DFT results

r2SCAN run on Sn₂Zn₂Sr (space group I4/mmm, No. 139) finished: E_hull = 25 meV per atom, atomisation energy per atom = 2.63 eV/atom, D(EF) = 0.22 per eV per atom, bare linear specific-heat coefficient γb = 2.60 mJ/(mol K²), density ρ = 6.25 g/cm³, energy of formation including the spin-orbit interaction = -0.375 eV/atom
PBEsol+DMFT run on PtFe₃B₂ (space group Fmm2, No. 42) finished: electronic specific heat coefficient Cel/T = 118.80 mJ/(mol K²)
r2SCAN run on PdAg2Ga8 (space group C2/m) finished: E_hull = 74 meV per atom, atomisation energy per atom = 3.02 eV/atom, D(EF) = 0.33 per eV per atom, bare linear specific-heat coefficient γb = 8.5 mJ/(mol K²), density ρ = 7.46 g/cm³
r2SCAN run on CsAg2HgF8 (space group P-1) finished: E_hull = 70 meV per atom, atomisation energy per atom = 2.79 eV/atom, D(EF) = 0.43 per eV per atom, bare linear specific-heat coefficient γb = 12.2 mJ/(mol K²), density ρ = 5.47 g/cm³, energy of formation including the spin-orbit interaction = -1.632 eV/atom
r2SCAN run on ScTiRh (space group P4/nmm) finished: E_hull = 80 meV per atom, atomisation energy per atom = 5.35 eV/atom, D(EF) = 0.54 per eV per atom, bare linear specific-heat coefficient γb = 3.84 mJ/(mol K²), density ρ = 6.33 g/cm³
r2SCAN run on MoNi3 (space group Pm-3n) finished: lowest optical phonon frequency at Γ (imaginary shown as negative) = 105.9 1/cm, orientation-averaged linear thermal expansion coefficient αL(300 K) = 9.579 10⁻⁶/K, Gruneisen gamma at 300 K = 2.200, heat capacity at 300 K under constant pressure = 93.96 J/(mol K), entropy at 298.15 K = 125.36 J/(mol K)
r2SCAN run on Pd₈LaBaB₂ (space group P6/mmm, No. 191) finished: E_hull = 4 meV per atom, atomisation energy per atom = 4.86 eV/atom, D(EF) = 0.29 per eV per atom, bare linear specific-heat coefficient γb = 8.3 mJ/(mol K²), density ρ = 9.38 g/cm³
r2SCAN run on Cu2HgGeSe2S2 (space group Fmm2) finished: isochoric molar heat capacity at 50 K = 71.2 J/(mol K), isochoric molar heat capacity at 100 K = 128.8 J/(mol K), isochoric molar heat capacity at 200 K = 173.6 J/(mol K), isochoric molar heat capacity at 298 K = 187.2 J/(mol K), isochoric molar heat capacity at 600 K = 196.0 J/(mol K), isochoric molar heat capacity at 1000 K = 198.4 J/(mol K)
r2SCAN run on Ti3NbIr2 (space group Cmmm) finished: atomisation energy per atom = 6.53 eV/atom, D(EF) = 0.46 per eV per atom, bare linear specific-heat coefficient γb = 6.54 mJ/(mol K²), density ρ = 11.19 g/cm³, energy of formation including the spin-orbit interaction = -0.736 eV/atom
r2SCAN run on GaPtU (space group P6̄2m, No. 189) finished: isochoric molar heat capacity at 50 K = 35.7 J/(mol K), isochoric molar heat capacity at 100 K = 59.7 J/(mol K), isochoric molar heat capacity at 200 K = 70.5 J/(mol K), isochoric molar heat capacity at 298 K = 72.9 J/(mol K), isochoric molar heat capacity at 600 K = 74.4 J/(mol K), isochoric molar heat capacity at 1000 K = 74.7 J/(mol K)
r2SCAN run on InCuEr (space group P6̄2m, No. 189) finished: E_hull = 0.0 meV per atom, D(EF) = 0.35 per eV per atom, bare linear specific-heat coefficient γb = 2.46 mJ/(mol K²), density ρ = 9.43 g/cm³
PET-MAD, harmonic, at constant volume, on a structure that the potential relaxed and DFT didn't run on Y3Rh2Ge (space group Cmcm) finished: MLIP harmonic CV(298 K) = 144.6 J/(mol K)